Q: What does r2SCAN with spin–orbit coupling give for electrons in the conduction band of Cs3As2Cl9 (P-3m1)?
A: The thermopower S with 1e+18 carriers/cm³ at 600 K is -675 μV/K, the thermopower S with 1e+19 carriers/cm³ at 600 K is -477 μV/K, the thermopower S with 1e+20 carriers/cm³ at 600 K is -280 μV/K and the thermopower S with 1e+21 carriers/cm³ at 600 K is -95 μV/K.

Task: estimate the HSE06 with spin–orbit coupling result for holes in Mg3ZnO4 (Pmmm).
Answer: thermopower S with 1e+18 carriers/cm³ at 600 K 732 μV/K, thermopower S with 1e+19 carriers/cm³ at 600 K 534 μV/K, thermopower S with 1e+20 carriers/cm³ at 600 K 339 μV/K and thermopower S with 1e+21 carriers/cm³ at 600 K 162 μV/K

Task: estimate the r2SCAN with spin–orbit coupling result for holes in Ba3Ga2O6 (I4/mmm).
Answer: thermopower S with 1e+18 carriers/cm³ at 600 K 696 μV/K, thermopower S with 1e+19 carriers/cm³ at 600 K 499 μV/K, thermopower S with 1e+20 carriers/cm³ at 600 K 304 μV/K and thermopower S with 1e+21 carriers/cm³ at 600 K 134 μV/K

Task: estimate the HSE06 with spin–orbit coupling result for holes in Sr3P3N7 (P2/c).
Answer: thermopower S with 1e+18 carriers/cm³ at 600 K 720 μV/K, thermopower S with 1e+19 carriers/cm³ at 600 K 521 μV/K, thermopower S with 1e+20 carriers/cm³ at 600 K 324 μV/K and thermopower S with 1e+21 carriers/cm³ at 600 K 131 μV/K

Task: estimate the r2SCAN with spin–orbit coupling result for electrons in the conduction band of SrCu2F8 (I422) (remark: The electrons are so heavy that they may hop rather than move in bands, which the calculation assumes).
Answer: thermopower S with 1e+18 carriers/cm³ at 600 K -816 μV/K, thermopower S with 1e+19 carriers/cm³ at 600 K -618 μV/K, thermopower S with 1e+20 carriers/cm³ at 600 K -419 μV/K and thermopower S with 1e+21 carriers/cm³ at 600 K -221 μV/K

Task: estimate the r2SCAN with spin–orbit coupling result for holes in La2BiInO7 (Imma).
Answer: thermopower S with 1e+18 carriers/cm³ at 600 K 648 μV/K, thermopower S with 1e+19 carriers/cm³ at 600 K 450 μV/K, thermopower S with 1e+20 carriers/cm³ at 600 K 257 μV/K and thermopower S with 1e+21 carriers/cm³ at 600 K 88 μV/K

Task: estimate the HSE06 with spin–orbit coupling result for holes in CuHg2GaS4 (I-4).
Answer: thermopower S with 1e+18 carriers/cm³ at 600 K 688 μV/K, thermopower S with 1e+19 carriers/cm³ at 600 K 490 μV/K, thermopower S with 1e+20 carriers/cm³ at 600 K 295 μV/K and thermopower S with 1e+21 carriers/cm³ at 600 K 121 μV/K

Task: estimate the HSE06 with spin–orbit coupling result for electrons in the conduction band of SnS2 (R-3m).
Answer: thermopower S with 1e+18 carriers/cm³ at 600 K -644 μV/K, thermopower S with 1e+19 carriers/cm³ at 600 K -446 μV/K, thermopower S with 1e+20 carriers/cm³ at 600 K -252 μV/K and thermopower S with 1e+21 carriers/cm³ at 600 K -86 μV/K

Q: What does r2SCAN with spin–orbit coupling give for holes in Hg3S2F2 (I213)?
A: The thermopower S with 1e+18 carriers/cm³ at 600 K is 808 μV/K, the thermopower S with 1e+19 carriers/cm³ at 600 K is 609 μV/K, the thermopower S with 1e+20 carriers/cm³ at 600 K is 411 μV/K and the thermopower S with 1e+21 carriers/cm³ at 600 K is 211 μV/K.

Q: What does HSE06 with spin–orbit coupling give for electrons in La2Ti2O5Se2 (C2/m)?
A: The thermopower S with 1e+18 carriers/cm³ at 600 K is -621 μV/K, the thermopower S with 1e+19 carriers/cm³ at 600 K is -423 μV/K, the thermopower S with 1e+20 carriers/cm³ at 600 K is -231 μV/K and the thermopower S with 1e+21 carriers/cm³ at 600 K is -87 μV/K.

Q: What does HSE06 with spin–orbit coupling give for electrons in D024 HfPd3 (P63/mmc)?
A: The thermopower S with 1e+18 carriers/cm³ at 600 K is 3 μV/K, the thermopower S with 1e+19 carriers/cm³ at 600 K is 3 μV/K, the thermopower S with 1e+20 carriers/cm³ at 600 K is 3 μV/K and the thermopower S with 1e+21 carriers/cm³ at 600 K is 4 μV/K.

Q: What does HSE06 with spin–orbit coupling give for electrons in the conduction band of LaInO3 (Imma)?
A: The thermopower S with 1e+18 carriers/cm³ at 600 K is -475 μV/K, the thermopower S with 1e+19 carriers/cm³ at 600 K is -280 μV/K and the thermopower S with 1e+20 carriers/cm³ at 600 K is -111 μV/K.

Task: estimate the HSE06 with spin–orbit coupling result for electrons in the conduction band of Ba(IO3)2 (C2/c).
Answer: thermopower S with 1e+18 carriers/cm³ at 600 K -684 μV/K, thermopower S with 1e+19 carriers/cm³ at 600 K -485 μV/K, thermopower S with 1e+20 carriers/cm³ at 600 K -289 μV/K and thermopower S with 1e+21 carriers/cm³ at 600 K -103 μV/K

Q: What does r2SCAN with spin–orbit coupling give for holes in LiGaBr4 (P2_1/c)?
A: The thermopower S with 1e+18 carriers/cm³ at 600 K is 728 μV/K, the thermopower S with 1e+19 carriers/cm³ at 600 K is 530 μV/K, the thermopower S with 1e+20 carriers/cm³ at 600 K is 333 μV/K and the thermopower S with 1e+21 carriers/cm³ at 600 K is 148 μV/K.

Q: What does HSE06 with spin–orbit coupling give for electrons in BaScF5 (C2/c) (remark: The electrons are so heavy that they may hop rather than move in bands, which the calculation assumes)?
A: The thermopower S with 1e+18 carriers/cm³ at 600 K is -832 μV/K, the thermopower S with 1e+19 carriers/cm³ at 600 K is -634 μV/K, the thermopower S with 1e+20 carriers/cm³ at 600 K is -436 μV/K and the thermopower S with 1e+21 carriers/cm³ at 600 K is -236 μV/K.

Task: estimate the HSE06 with spin–orbit coupling result for electrons in the conduction band of CdGeP2 chalcopyrite.
Answer: thermopower S with 1e+18 carriers/cm³ at 600 K -349 μV/K, thermopower S with 1e+19 carriers/cm³ at 600 K -197 μV/K, thermopower S with 1e+20 carriers/cm³ at 600 K -169 μV/K and thermopower S with 1e+21 carriers/cm³ at 600 K -93 μV/K

Q: What does HSE06 with spin–orbit coupling give for holes in ScSnNbO6 (P4_2nm)?
A: The thermopower S with 1e+18 carriers/cm³ at 600 K is 658 μV/K, the thermopower S with 1e+19 carriers/cm³ at 600 K is 460 μV/K, the thermopower S with 1e+20 carriers/cm³ at 600 K is 265 μV/K and the thermopower S with 1e+21 carriers/cm³ at 600 K is 97 μV/K.

Q: What does HSE06 with spin–orbit coupling give for electrons in the conduction band of Ag2AlBSe4 (I-4)?
A: The thermopower S with 1e+18 carriers/cm³ at 600 K is -353 μV/K, the thermopower S with 1e+19 carriers/cm³ at 600 K is -170 μV/K and the thermopower S with 1e+20 carriers/cm³ at 600 K is -52 μV/K.

Task: estimate the r2SCAN with spin–orbit coupling result for holes in ZnIr2S4 (Fd-3m) (remark: The undoped crystal's own electrons and holes change the coefficient by 10 μV/K or more up to 10¹⁸ per cm³ at 900 K, and the second set's often at heavier doping and lower temperature too. Those values hang on the gap, and on giving electrons and holes the same relaxation time. r2SCAN usually makes a gap too narrow. HSE06 gives these bands a gap of 2.13 eV).
Answer: thermopower S with 1e+18 carriers/cm³ at 600 K 793 μV/K, thermopower S with 1e+19 carriers/cm³ at 600 K 595 μV/K, thermopower S with 1e+20 carriers/cm³ at 600 K 396 μV/K and thermopower S with 1e+21 carriers/cm³ at 600 K 196 μV/K

Task: estimate the r2SCAN with spin–orbit coupling result for holes in ZnInGaTe4 (I-4).
Answer: thermopower S with 1e+18 carriers/cm³ at 600 K 563 μV/K, thermopower S with 1e+19 carriers/cm³ at 600 K 370 μV/K, thermopower S with 1e+20 carriers/cm³ at 600 K 199 μV/K and thermopower S with 1e+21 carriers/cm³ at 600 K 73 μV/K

Task: estimate the r2SCAN with spin–orbit coupling result for holes in BeGeSb2 (I-42d) (remark: The undoped crystal's own electrons and holes change the coefficient by 10 μV/K or more up to 10¹⁹ per cm³ at 300 K, up to 10¹⁹ at 600 K and up to 10²⁰ at 900 K, and the second set's often at heavier doping and lower temperature too. Those values hang on the gap, and on giving electrons and holes the same relaxation time. r2SCAN usually makes a gap too narrow. HSE06 gives these bands a gap of 0.36 eV).
Answer: thermopower S with 1e+18 carriers/cm³ at 600 K 32 μV/K, thermopower S with 1e+19 carriers/cm³ at 600 K 84 μV/K and thermopower S with 1e+20 carriers/cm³ at 600 K 120 μV/K

Task: estimate the HSE06 with spin–orbit coupling result for electrons in KPF6 (R-3).
Answer: thermopower S with 1e+18 carriers/cm³ at 600 K -515 μV/K, thermopower S with 1e+19 carriers/cm³ at 600 K -319 μV/K and thermopower S with 1e+20 carriers/cm³ at 600 K -140 μV/K

Q: What does r2SCAN with spin–orbit coupling give for electrons in the conduction band of Rb2UO2Cl4·2H2O (P-1) (remark: The electrons are so heavy that they may hop rather than move in bands, which the calculation assumes)?
A: The thermopower S with 1e+18 carriers/cm³ at 600 K is -772 μV/K, the thermopower S with 1e+19 carriers/cm³ at 600 K is -574 μV/K, the thermopower S with 1e+20 carriers/cm³ at 600 K is -374 μV/K and the thermopower S with 1e+21 carriers/cm³ at 600 K is -168 μV/K.

Q: What does HSE06 with spin–orbit coupling give for holes in ullmannite-type IrSbSe?
A: The thermopower S with 1e+18 carriers/cm³ at 600 K is 632 μV/K, the thermopower S with 1e+19 carriers/cm³ at 600 K is 435 μV/K, the thermopower S with 1e+20 carriers/cm³ at 600 K is 245 μV/K and the thermopower S with 1e+21 carriers/cm³ at 600 K is 97 μV/K.